Calculated properties

formula & symmetry & case & theory & remark & result \\
\hline
zinc-blende InAs & F-43m & interstitial Mo, in the growth that favours it most & r²SCAN+rVV10 with HSE06 band edges & further charges may be stable & formation energy with Fermi level at valence band top (charge +4) 3.17 eV; formation energy with Fermi level at valence band top (charge +3) 2.60 eV; formation energy with Fermi level at valence band top (charge +2) 2.69 eV; formation energy with Fermi level at valence band top (charge +1) 3.05 eV \\
largely disordered Zr3Rh on amorphous ZrO2 with 7 O/nm² between them & - & - & r²SCAN with HSE06 band edges & a learned potential made the glass; doubtful & hole barrier 4.345 eV \\